First-principles data

zirconium ditelluride (R-3m, #166); rev-vdW-DF2; unit cell volume (hexagonal axes) 279.6 Å³; number of atoms in the cell 9
calcium zinc oxide (Ca3Zn2O5) (R-3m, #166); rigid-ion Morse (force field); cell volume V (hexagonal axes) 352.0 Å³; number of atoms in the cell 30; volume per atom 11.73 Å³
magnesium tetraphosphide (P21/c, #14); r²SCAN+D4; unit cell volume (Z = 2) 194.4 Å³; volume per atom 19.44 Å³
barium osmium oxide (Ba2Os2O7) (Fd-3m, #227); PET-OMat-S (machine-learned potential); volume of the conventional unit cell 1276 Å³; number of formula units Z 8
Sn2PbSeTe2 (P3m1); PET-OMat-S (machine-learned potential); unit-cell volume (Z = 1) 192.8 Å³; volume per atom 32.14 Å³
ilmenite-type potassium metaantimonate; MACE-MPA-0 (machine-learned potential); cell volume V (hexagonal axes) 479.8 Å³; number of atoms in the cell 30; volume per atom 15.99 Å³
MgZr2Zn (P4/mmm); DFT (PBEsol); cell volume (4 atoms) 77.17 Å³; volume per atom 19.29 Å³
Sr4LaMn5O13 (P2/m); r²SCAN+U; unit-cell volume (23 atoms) 287.0 Å³
lutetium molybdenum tungsten nitride (Lu2MoWN6) (R3, #146); r2SCAN meta-GGA; cell volume V (hexagonal axes, 30 atoms) 367.0 Å³
intermetallic SnCu (R-3m, #166); DFT (PBEsol); cell volume V (hexagonal axes) 109.1 Å³; number of formula units Z 3
Heusler ScAu2Al; r2SCAN meta-GGA; cell volume V (Z = 4) 280.9 Å³; volume per atom 17.55 Å³
tungsten ditelluride (Pmn21, #31); r²SCAN+rVV10; unit cell volume 316.0 Å³; number of formula units Z 4
PtGe (P213); PET-OMAD-S (machine-learned potential); volume of the unit cell (8 atoms) 127.8 Å³
ruthenium rhodium germanide (Ru7RhGe12) (P21212, #18); r2SCAN meta-GGA; cell volume V 610.0 Å³; number of atoms in the cell 40
tantalum monosulfide (I41md, #109); r2SCAN meta-GGA; volume of the conventional unit cell 122.9 Å³; number of formula units Z 4
intermetallic Zr2Pd2InBi (I-42d, #122); DFT (PBEsol); volume of the conventional unit cell (24 atoms) 517.3 Å³